{"formula": "Na₂PdSe₂O₈", "sg": "P1̄", "xc": "DFT-r2SCAN", "elastic stiffness C11 [GPa]": 68.1, "elastic stiffness C12 [GPa]": 19.6, "elastic stiffness C13 [GPa]": 24.5, "elastic stiffness C22 [GPa]": 43.2, "elastic stiffness C23 [GPa]": 19.9, "elastic stiffness C33 [GPa]": 58.5}
{"formula": "AgPt₂B₂", "sg": "I4/mmm", "xc": "DFT-r2SCAN", "elastic stiffness C11 [GPa]": 231, "elastic stiffness C12 [GPa]": 123, "elastic stiffness C13 [GPa]": 144, "elastic stiffness C33 [GPa]": 192, "elastic stiffness C44 [GPa]": 77.5, "elastic stiffness C66 [GPa]": 67.2}
{"formula": "PtBi2", "sg": "Pbca", "xc": "r²SCAN+rVV10", "elastic stiffness C11 [GPa]": 170, "elastic stiffness C12 [GPa]": 65.2, "elastic stiffness C13 [GPa]": 61.4, "elastic stiffness C22 [GPa]": 150, "elastic stiffness C23 [GPa]": 66.5, "elastic stiffness C33 [GPa]": 155}
{"formula": "Pt₄PdY", "sg": "F4̄3m", "xc": "DFT-r2SCAN", "elastic stiffness C11 [GPa]": 282, "elastic stiffness C12 [GPa]": 151, "elastic stiffness C44 [GPa]": 91.9}
{"formula": "Mg2Ni2Zn", "sg": "Immm", "xc": "DFT-r2SCAN", "elastic stiffness C44 [GPa]": 30.9, "elastic stiffness C55 [GPa]": 34.7, "elastic stiffness C66 [GPa]": 58.0}
{"formula": "Ti₆Ge₅", "sg": "Ibam", "xc": "DFT-r2SCAN", "elastic stiffness C44 [GPa]": 79.8, "elastic stiffness C55 [GPa]": 96.6, "elastic stiffness C66 [GPa]": 92.5}
{"formula": "Rh₆SrSb₃As", "sg": "P6̄m2", "xc": "DFT-r2SCAN", "elastic stiffness C11 [GPa]": 243, "elastic stiffness C12 [GPa]": 116, "elastic stiffness C13 [GPa]": 125, "elastic stiffness C33 [GPa]": 227, "elastic stiffness C44 [GPa]": 69.2}
{"formula": "C₁₈H₂₀Cu₂I₂N₂O₄S₂", "sg": "P1̄", "xc": "r²SCAN+rVV10", "elastic stiffness C44 [GPa]": 15.9, "elastic stiffness C55 [GPa]": 7.7, "elastic stiffness C66 [GPa]": 7.1, "elastic stiffness C14 [GPa]": -2.1, "elastic stiffness C15 [GPa]": -0.8, "elastic stiffness C16 [GPa]": 1.1}
{"formula": "Bi12VO20", "sg": "I23", "xc": "r²SCAN+U", "elastic stiffness C11 [GPa]": 101, "elastic stiffness C12 [GPa]": 28.2, "elastic stiffness C44 [GPa]": 24.5}
{"formula": "GeVO2", "sg": "C2/m", "xc": "r²SCAN+U", "elastic stiffness C44 [GPa]": 51.3, "elastic stiffness C55 [GPa]": 44.8, "elastic stiffness C66 [GPa]": 49.7, "elastic stiffness C15 [GPa]": 3.0, "elastic stiffness C25 [GPa]": -7.7, "elastic stiffness C35 [GPa]": -3.8}
{"formula": "Th2Zn17-type Al₂Fe₁₅Sm₂", "xc": "DFT-r2SCAN", "elastic stiffness C11 [GPa]": 212, "elastic stiffness C12 [GPa]": 90.4, "elastic stiffness C13 [GPa]": 70.8, "elastic stiffness C33 [GPa]": 197, "elastic stiffness C44 [GPa]": 63.1, "elastic stiffness C14 [GPa]": -0.4}
{"formula": "BaCu2ZrS4", "sg": "I222", "xc": "DFT-r2SCAN", "elastic stiffness C11 [GPa]": 83.4, "elastic stiffness C12 [GPa]": 25.1, "elastic stiffness C13 [GPa]": 21.8, "elastic stiffness C22 [GPa]": 44.2, "elastic stiffness C23 [GPa]": 17.4, "elastic stiffness C33 [GPa]": 58.4}
{"formula": "Sn₆RhSc₂", "sg": "Cmmm", "xc": "DFT-r2SCAN", "elastic stiffness C44 [GPa]": 38.7, "elastic stiffness C55 [GPa]": 48.6, "elastic stiffness C66 [GPa]": 41.7}
{"formula": "Mo₂CaO₄", "sg": "Pnma", "xc": "r²SCAN+U", "elastic stiffness C11 [GPa]": 265, "elastic stiffness C12 [GPa]": 102, "elastic stiffness C13 [GPa]": 113, "elastic stiffness C22 [GPa]": 252, "elastic stiffness C23 [GPa]": 127, "elastic stiffness C33 [GPa]": 314}
{"formula": "Ga₂PtPdBa", "sg": "P4/nmm", "xc": "DFT-r2SCAN", "elastic stiffness C11 [GPa]": 118, "elastic stiffness C12 [GPa]": 66.9, "elastic stiffness C13 [GPa]": 74.3, "elastic stiffness C33 [GPa]": 106, "elastic stiffness C44 [GPa]": 31.1, "elastic stiffness C66 [GPa]": 5.3}
{"formula": "Al₄Sr₃O₉", "sg": "P1̄", "xc": "DFT-r2SCAN", "elastic stiffness C24 [GPa]": -7.9, "elastic stiffness C25 [GPa]": -11.7, "elastic stiffness C26 [GPa]": 3.5, "elastic stiffness C34 [GPa]": -6.1, "elastic stiffness C35 [GPa]": 7.6, "elastic stiffness C36 [GPa]": -5.8}
{"formula": "V₂CoBaO₈", "sg": "P3̄", "xc": "r²SCAN+U", "elastic stiffness C11 [GPa]": 89.7, "elastic stiffness C12 [GPa]": 8.6, "elastic stiffness C13 [GPa]": 32.7, "elastic stiffness C33 [GPa]": 88.9, "elastic stiffness C44 [GPa]": 45.8, "elastic stiffness C14 [GPa]": 5.0}
{"formula": "Sr2Co(SeO3)2Cl2", "sg": "P21/c", "xc": "r²SCAN+U", "elastic stiffness C11 [GPa]": 117, "elastic stiffness C12 [GPa]": 41.2, "elastic stiffness C13 [GPa]": 42.6, "elastic stiffness C22 [GPa]": 88.7, "elastic stiffness C23 [GPa]": 46.7, "elastic stiffness C33 [GPa]": 72.6}
{"formula": "UPb₂TeO₈", "sg": "P2₁/c", "xc": "DFT-r2SCAN", "elastic stiffness C44 [GPa]": 33.4, "elastic stiffness C55 [GPa]": 30.8, "elastic stiffness C66 [GPa]": 34.8, "elastic stiffness C15 [GPa]": -6.5, "elastic stiffness C25 [GPa]": -7.2, "elastic stiffness C35 [GPa]": -11.5}
{"formula": "Bi₄In₄Ba₃", "sg": "Immm", "xc": "r²SCAN+rVV10", "elastic stiffness C11 [GPa]": 44.8, "elastic stiffness C12 [GPa]": 32.3, "elastic stiffness C13 [GPa]": 20.2, "elastic stiffness C22 [GPa]": 54.8, "elastic stiffness C23 [GPa]": 24.6, "elastic stiffness C33 [GPa]": 59.4}
{"formula": "ordered Sr₀.₇₅Ca₀.₂₅S", "sg": "P4/mmm", "xc": "r²SCAN+rVV10", "elastic stiffness C11 [GPa]": 103, "elastic stiffness C12 [GPa]": 45.5, "elastic stiffness C13 [GPa]": 19.3, "elastic stiffness C33 [GPa]": 130, "elastic stiffness C44 [GPa]": 28.9, "elastic stiffness C66 [GPa]": 55.1}
{"formula": "Au₃RhMg₂", "sg": "Pm", "xc": "DFT-r2SCAN", "elastic stiffness C44 [GPa]": 35.3, "elastic stiffness C55 [GPa]": 29.7, "elastic stiffness C66 [GPa]": 23.1, "elastic stiffness C15 [GPa]": -2.4, "elastic stiffness C25 [GPa]": 0.5, "elastic stiffness C35 [GPa]": -2.0}
{"formula": "SnGa₃Ba₂", "sg": "Pmm2", "xc": "DFT-r2SCAN", "elastic stiffness C11 [GPa]": 101, "elastic stiffness C12 [GPa]": 15.8, "elastic stiffness C13 [GPa]": 21.6, "elastic stiffness C22 [GPa]": 73.5, "elastic stiffness C23 [GPa]": 16.2, "elastic stiffness C33 [GPa]": 100}
{"formula": "Al₂GaZr", "sg": "I4/mmm", "xc": "DFT-r2SCAN", "elastic stiffness C11 [GPa]": 198, "elastic stiffness C12 [GPa]": 107, "elastic stiffness C13 [GPa]": 42.5, "elastic stiffness C33 [GPa]": 219, "elastic stiffness C44 [GPa]": 92.7, "elastic stiffness C66 [GPa]": 139}